Within r²SCAN, CrCu2ZnN (#123) (ε_biax = -1.5% in the (001) plane) (remark: doubtful) is found to have an orbital magnetic moment of the most magnetic element of -0.014 μB, a strain energy of 4.209 meV/atom and an average in-plane normal stress (+ tensile, − compressive) of -4.087 GPa.
CaVMnP2 (#119) was studied in rVV10 (remark: doubtful: it relaxed to a cell whose proportions differ from the given one's by over 8%), where its orbital magnetic moment of the most magnetic element equals 0.029 μB, its Poisson's ratio (Voigt–Reuss–Hill average) equals 0.334, its polycrystalline P-wave velocity equals 4.999 km/s, its transverse elastic wave velocity in the polycrystal equals 2.499 km/s and its ΘD (elastic) equals 324.7 K.